DFT results

r²SCAN run on Au5CuNi3 [Fmm2] (remark: doubtful: it includes the strain energy of another functional's geometry) finished: energy of mixing from Au5Cu4 and Au5Ni4 in the I4/mmm structure = 4.358 meV/atom